Computed values

compound & space group & method & result \\
\hline
BaVO2S & P4/mmm & DFT-PBEsol & unit cell volume (5 atoms) 74.92 Å³; volume per atom 14.98 Å³ \\
LaSi$_{2}$Zn$_{2}$ & P4/mmm & DFT-r2SCAN & unit cell volume (Z = 1) 93.74 Å³; volume per atom 18.75 Å³ \\
Zn3PbSe4 & Pm-3m & DFT-r2SCAN & unit cell volume 172.9 Å³; number of formula units Z 1 \\
C$_{4}$N$_{2}$TiV$_{5}$ & C2 & SOGGA11 & unit cell volume (24 atoms) 222.2 Å³ \\
CaNiSb$_{2}$ & P4/nmm & DFT-r2SCAN & unit cell volume 187.1 Å³; number of atoms in the cell 8 \\
AlB$_{3}$N$_{4}$ & P$\bar{6}$m2 & DFT (LDA) & unit cell volume (Z = 1) 79.77 Å³ \\
Al$_{44}$GaLaSi$_{14}$ & P4/m & DFT-r2SCAN & unit cell volume 950.4 Å³; number of formula units Z 1; volume per atom 15.84 Å³ \\
SSe$_{3}$Zn$_{4}$ & Cm & PET-MAD-S 1.6 (machine-learned potential) & unit cell volume 351.6 Å³; number of formula units Z 2 \\